DFT results

r²SCAN run on B₅N₄As (I-4) finished: cell volume = 145.2 Å³, number of atoms in the cell = 20
r²SCAN run on CdSb₂ (Pna2₁) finished: cell volume (Z = 4) = 432.0 Å³
GGA-PBEsol run on C49 HfGe₂ finished: cell volume = 209.5 Å³, number of atoms in the cell = 12
PET-OMat-S+D3(BJ) (machine-learned potential) run on InGaAl₂P₂SbAs (Cm) finished: cell volume = 385.2 Å³, number of formula units Z = 2
r²SCAN run on Mg₂ZnS₃ (Cc) finished: cell volume (24 atoms) = 518.9 Å³
r2SCAN+rVV10 run on K₂NaYBi₂ (P-4m2) finished: cell volume (6 atoms) = 223.0 Å³, volume per atom = 37.17 Å³
r2SCAN+rVV10 run on CsAuSiSe₃ (C2/m) finished: cell volume = 750.0 Å³, number of formula units Z = 4
r²SCAN run on TlLaF6 (P1) finished: cell volume = 308.2 Å³, number of formula units Z = 3